| Compound | Symmetry | Case | Method | Result |
|---|---|---|---|---|
| hexagonal Na2Co3Ni9Ge4As3 | #174 | double counting: fixed, kelvin: 600 | PBEsol+DMFT at 600 K with a fixed double counting | magnetic-ion contribution to the states at the poorer edge of the DMFT gap (0 if there is no gap or a wide band sets it) 0.0 % |
| tetragonal Mn4Al5Si3 | #99 | double counting: fixed, kelvin: 600 | PBEsol+DMFT at 600 K with a fixed double counting | magnetic-ion contribution to the states at the poorer edge of the DMFT gap (0 if there is no gap or a wide band sets it) 0.0 %; mean persistent Mn moment (DMFT) 0.4 μ_B |
| pyrochlore Lu2V2O7 | - | double counting: following, kelvin: 600 | PBEsol+DMFT at 600 K with no U on the anions | magnetic-ion contribution to the states at the poorer edge of the DMFT gap (0 if there is no gap or a wide band sets it) 81 % |
| rhombohedral manganese(II) orthovanadate (Mn3V2O8) | #166 | double counting: following, kelvin: 600 | PBEsol+DMFT at 600 K | magnetic-ion contribution to the states at the poorer edge of the DMFT gap (0 if there is no gap or a wide band sets it) 0.0 %; mean persistent Mn moment (DMFT) 4.8 μ_B |
| trigonal BaCoO2 | #152 | double counting: following, kelvin: 600 | PBEsol+DMFT at 600 K | magnetic-ion contribution to the states at the poorer edge of the DMFT gap (0 if there is no gap or a wide band sets it) 58 %; mean persistent Co moment (DMFT) 2.8 μ_B |
| cubic W3Fe3C | #227 | double counting: fixed, kelvin: 600 | PBEsol+DMFT at 600 K with a fixed double counting | magnetic-ion contribution to the states at the poorer edge of the DMFT gap (0 if there is no gap or a wide band sets it) 0.0 % |
| rutile niobium(IV) oxide | - | double counting: following, kelvin: 1200 | PBEsol+DMFT at 1200 K | magnetic-ion contribution to the states at the poorer edge of the DMFT gap (0 if there is no gap or a wide band sets it) 0.0 % |
| LiNi2SbO6 | R3 | double counting: following, kelvin: 600 | PBEsol+DMFT at 600 K | magnetic-ion contribution to the states at the poorer edge of the DMFT gap (0 if there is no gap or a wide band sets it) 2 % |
| orthorhombic KNiFeF6 | #47 | double counting: following, kelvin: 600 | PBEsol+DMFT at 600 K | magnetic-ion contribution to the states at the poorer edge of the DMFT gap (0 if there is no gap or a wide band sets it) 29 % |
| tetragonal BeMnF4 | #88 | double counting: following, kelvin: 600 | PBEsol+DMFT at 600 K | magnetic-ion contribution to the states at the poorer edge of the DMFT gap (0 if there is no gap or a wide band sets it) 0.0 %; mean persistent Mn moment (DMFT) 4.9 μ_B |
| rhombohedral Cs2LiMoCl6 | #148 | u: 5.0, double counting: following, kelvin: 600 | PBEsol+DMFT at 600 K with U = 5 eV | magnetic-ion contribution to the states at the poorer edge of the DMFT gap (0 if there is no gap or a wide band sets it) 80 % |
| tetragonal Sr3CrRuO7 | #107 | double counting: following, kelvin: 600 | PBEsol+DMFT at 600 K | magnetic-ion contribution to the states at the poorer edge of the DMFT gap (0 if there is no gap or a wide band sets it) 43 % |